Calculated properties

Within HSE, Mg on Hf's site next to Zr on Hf's site in HfO2 (Pca21) is found to have a total magnetic moment in charge state 0 of 0 Bohr magnetons and a total magnetic moment in charge state -2 of 0 Bohr magnetons.
A carbon–aluminum defect pair (C_N–Al_B) in h-BN was studied in HSE, where its total magnetic moment in charge state +1 equals 0 Bohr magnetons, its total magnetic moment in charge state 0 equals 1 Bohr magnetons and its total magnetic moment in charge state -1 equals 0 Bohr magnetons.
A vacancy–antimony defect pair (V_Si–Sb_Si) in zinc-blende SiGe (ordered mixed crystal) was studied in HSE (remark: Sb_Si–v_Si(-1) can rearrange into a lower defect; Sb_Si–v_Si can rearrange into a lower defect; another spin is within 0.1 eV), where its total magnetic moment in charge state -1 equals 2 Bohr magnetons.
A vacancy–vacancy defect pair (V_O–V_Ge) in alpha-quartz GeO2 (P3121, No. 152) was studied in HSE (remark: the host may rearrange around v_Ge–v_O(0); v_Ge–v_O(0) may not be converged; v_Ge–v_O can rearrange into a lower defect), where its total magnetic moment in charge state 0 equals 0 Bohr magnetons.
A hydrogen–aluminum defect pair (H_i–Al_Zn) in zinc-blende ZnSe (F-43m, No. 216) was studied in HSE, where its total magnetic moment in charge state +2 equals 0 Bohr magnetons and its total magnetic moment in charge state 0 equals 0 Bohr magnetons.
A phosphorus–magnesium defect pair (P_C–Mg_C) in cubic diamond (C) was studied in HSE, where its total magnetic moment in charge state +1 equals 0 Bohr magnetons, its total magnetic moment in charge state 0 equals 1 Bohr magnetons and its total magnetic moment in charge state -1 equals 0 Bohr magnetons.
F on O's site next to Si on Y's site in cubic Y2O3 (Ia-3) was studied in HSE, where its total magnetic moment in charge state +3 equals 1 Bohr magnetons, its total magnetic moment in charge state +2 equals 0 Bohr magnetons, its total magnetic moment in charge state 0 equals 0 Bohr magnetons, its total magnetic moment in charge state -1 equals 1 Bohr magnetons and its total magnetic moment in charge state -2 equals 0 Bohr magnetons.
Within HSE, an yttrium–tantalum defect pair (Y_Hf–Ta_Hf) in HfZrO4 (Pc, No. 7) (ordered mixed crystal) is found to have a total magnetic moment in charge state +1 of 1 Bohr magnetons, a total magnetic moment in charge state 0 of 0 Bohr magnetons and a total magnetic moment in charge state -1 of 1 Bohr magnetons.
Ca on Al's site next to Li on Al's site in wurtzite AlN (P63mc) was studied in HSE, where its total magnetic moment in charge state 0 equals 1 Bohr magnetons, its total magnetic moment in charge state -2 equals 1 Bohr magnetons and its total magnetic moment in charge state -3 equals 0 Bohr magnetons.
Within HSE, a vacancy–silicon defect pair (V_As–Si_In) in CuAu-I ordered InGaAs2 (ordered mixed crystal) is found to have a total magnetic moment in charge state +2 of 0 Bohr magnetons.